Simulation summary

| Compound | Symmetry | Method | Result |
|---|---|---|---|
| monoclinic Be2Zn3SSe4 | Cm | DFT-HSE06 | cell volume V 397.3 Å³; number of atoms in the cell 20 |
| Ga2S2Te | Cc | SCAN+rVV10 | cell volume V (20 atoms) 506.8 Å³ |
| triclinic CaGe2O5 | - | DFT-r2SCAN | cell volume V (Z = 2) 182.6 Å³ |
| monoclinic Al5Ga3Te3Se3S2 | Pm | r²SCAN+D3(BJ) | cell volume V 419.0 Å³; number of formula units Z 1 |
| cubic AlTi2O4 | Fd-3m | r²SCAN+U | cell volume V (Z = 8) 590.8 Å³; volume per atom 10.55 Å³ |
| monoclinic NiCu2Ag | P2/m | PET-OMat-S (machine-learned potential) | cell volume V 104.2 Å³; number of atoms in the cell 8 |
| SrNi3 | P63/mmc | DFT-r2SCAN | cell volume V (8 atoms) 144.6 Å³ |
| Cd2Zn2S3Te | R3m | DFT-PBEsol | cell volume V (hexagonal axes, 24 atoms) 572.9 Å³ |
| Ba2SrI6 | P-62m | DFT-PBEsol | cell volume V (9 atoms) 346.4 Å³ |
| cubic double perovskite Cs2AgSbI6 | - | PET-MAD-S 1.6+D3(BJ) (machine-learned potential) | cell volume V (Z = 4) 1683 Å³ |
| CrCo | R-3m | MEAM (force field) | cell volume V (hexagonal axes, 6 atoms) 67.93 Å³ |
| La2Ir2Al | C2/c | DFT-r2SCAN | cell volume V (20 atoms) 447.4 Å³; volume per atom 22.37 Å³ |
| NbV2C | C2/m | DFT-r2SCAN | cell volume V (Z = 2) 101.8 Å³ |
| β-LiAl | Fd-3m | PBE+D3(BJ) | cell volume V (16 atoms) 243.5 Å³; volume per atom 15.22 Å³ |
| tetragonal MgLiP | P4/nmm | DFT-PBEsol | cell volume V (6 atoms) 94.08 Å³ |
| orthorhombic RuTiO4 | Cmmm | MACE-MPA-0 (machine-learned potential) | cell volume V 131.2 Å³; number of atoms in the cell 12 |